Computed values

compound, symmetry, case, method, remark, result
SrNi4Sn2, I4/mcm, dilute limit of Ir doping, r2SCAN, it replaces Ni, enthalpy of solution at saturation 0.33 eV; solute relaxation volume 5.1 Å³ per solute atom
Zr3Al3C5, P63/mmc, dilute Si solute, r2SCAN, it replaces Al, enthalpy of solution at saturation 0.47 eV; solute relaxation volume -2.2 Å³ per solute atom
Cr3C, Pnma, dilute Ag solute, r2SCAN, it replaces Cr, enthalpy of solution at saturation 2.78 eV; solute relaxation volume 6.6 Å³ per solute atom
beta-ditantalum nitride, -, dilute limit of Mn doping, r2SCAN, it replaces Ta, enthalpy of solution at saturation 0.92 eV; solute relaxation volume -1.8 Å³ per solute atom; impurity magnetic moment 3.4 μ_B
CoCu2Al7, P4/mnc, dilute limit of Si doping, r2SCAN, it replaces Al, enthalpy of solution at saturation 0.47 eV; solute relaxation volume -2.9 Å³ per solute atom
mitrofanovite Pt3Te4, -, dilute limit of Sn doping, r2SCAN+rVV10, it replaces Te, enthalpy of solution at saturation 0.69 eV; solute relaxation volume -0.5 Å³ per solute atom
Nb4Ni2N, Fd-3m, dilute limit of Ga doping, r2SCAN, it replaces Ni, enthalpy of solution at saturation -0.23 eV; solute relaxation volume 2.7 Å³ per solute atom
τ-MnAl, P4/mmm, dilute Sn solute, r2SCAN, it replaces Al, enthalpy of solution at saturation 0.43 eV; solute relaxation volume 9.3 Å³ per solute atom
YCu6O8, Fm-3m, dilute limit of Mo doping, r2SCAN, it replaces Y, enthalpy of solution at saturation 1.85 eV; solute relaxation volume -8.2 Å³ per solute atom; impurity magnetic moment 1.3 μ_B
tantalum monoboride (TaB), Cmcm, dilute limit of Cu doping, r2SCAN, it replaces B, enthalpy of solution at saturation 0.98 eV; solute relaxation volume 7.5 Å³ per solute atom
D03 TaW3, -, dilute limit of Mn doping, r2SCAN, it replaces W, enthalpy of solution at saturation 0.75 eV; solute relaxation volume -4.2 Å³ per solute atom
epsilon-tetramanganese nitride, -, dilute limit of Al doping, r2SCAN, it replaces Mn, enthalpy of solution at saturation 1.31 eV; solute relaxation volume -1.7 Å³ per solute atom; impurity magnetic moment -0.3 μ_B
ScPdGe, P-62m, dilute Sb solute, r2SCAN, it replaces Ge, enthalpy of solution at saturation 0.61 eV; solute relaxation volume 9.2 Å³ per solute atom
purple gold (AuAl2), -, dilute limit of Sr doping, r2SCAN, it replaces Al, enthalpy of solution at saturation 2.84 eV; solute relaxation volume 23.2 Å³ per solute atom; strongest solute–vacancy binding energy among neighboring sites 1.32 eV
La5Ir2, C2/c, dilute Si solute, r2SCAN, it replaces Ir, enthalpy of solution at saturation 0.40 eV; solute relaxation volume 4.9 Å³ per solute atom